{"formula": "PdInF6 (palladium indium fluoride)", "sg": "No. 14", "xc": "PET-MAD-S 1.6 (machine-learned potential)", "mean atomic volume [Å3/atom]": 13.6}
{"formula": "ordered Ba0.25Sr0.5Ca0.25O", "sg": "No. 65", "xc": "r2SCAN", "mean atomic volume [Å3/atom]": 17.2}
{"formula": "ordered Cd0.5Hg0.5Te", "sg": "No. 156", "xc": "r2SCAN", "mean atomic volume [Å3/atom]": 35.4}
{"formula": "Pb3 S2 Se2 Sn1", "sg": "No. 25", "case": "+1.5% uniaxial strain along [100]", "xc": "HSE06", "mean atomic volume [Å3/atom]": 27.8}
{"formula": "Mg4Pt3AuGa2 intermetallic", "sg": "No. 5", "case": "+2% biaxial strain in the (001) plane", "xc": "WC", "mean atomic volume [Å3/atom]": 18.2}
{"formula": "TaPd9Ga2", "sg": "P4/mmm", "xc": "PBEsol", "mean atomic volume [Å3/atom]": 14.6}
{"formula": "Al2 Co2 Mn1 Rh2 Ti1", "sg": "No. 115", "xc": "r2SCAN", "mean atomic volume [Å3/atom]": 12.9}
{"formula": "V3W2 intermetallic", "sg": "No. 12", "case": "no spin", "xc": "r2SCAN", "mean atomic volume [Å3/atom]": 14.3}